| Compound | Symmetry | Case | Method | Result |
|---|---|---|---|---|
| orthorhombic AlZnAg$_{2}$Sr | Imm2, no. 44 | - | r2SCAN meta-GGA | R(450 nm) 70 %; R(550 nm) 77 %; R(633 nm) 74 %; R(650 nm) 74 % |
| bixbyite indium oxide | - | Mo$_{\mathrm{In}}$-H$_{\mathrm{i}}$ complex | PBE0 | E$_{bind}$ (Mo$_{\mathrm{In}}$ (q = +3) + H$_{\mathrm{i}}$ (q = +1) ⇌ (Mo$_{\mathrm{In}}$-H$_{\mathrm{i}}$) (q = +4), energy cost of separating the pair) -0.84 eV; E$_{bind}$ (Mo$_{\mathrm{In}}$ (q = +2) + H$_{\mathrm{i}}$ (q = +1) ⇌ (Mo$_{\mathrm{In}}$-H$_{\mathrm{i}}$) (q = +3), energy cost of separating the pair) -0.58 eV; E$_{bind}$ (Mo$_{\mathrm{In}}$ (q = +1) + H$_{\mathrm{i}}$ (q = +1) ⇌ (Mo$_{\mathrm{In}}$-H$_{\mathrm{i}}$) (q = +2), energy cost of separating the pair) -0.26 eV |
| monoclinic AlGaCu$_{2}$Se$_{2}$S$_{2}$ | C2, no. 5 | electrons as charge carriers | HSE06 + SOC | peak thermoelectric power factor per relaxation time at 300 K 1.7 ×10¹⁰ W/(m K² s); peak thermoelectric power factor per relaxation time at 600 K 6.2 ×10¹⁰ W/(m K² s); peak thermoelectric power factor per relaxation time at 900 K 16 ×10¹⁰ W/(m K² s) |
| beta-yttrium disilicate | C2/m, no. 12 | F$_{\mathrm{O}}$, site 4i at 0.38 0 0.71, in the growth that favours it most | r²SCAN with HSE06 band edges | E$_{f}$(q = +1, E$_{F}$ = E$_{VBM}$) -3.04 eV; E$_{f}$(q = 0, E$_{F}$ = E$_{VBM}$) 2.72 eV; E$_{f}$(q = -1, E$_{F}$ = E$_{VBM}$) 7.66 eV |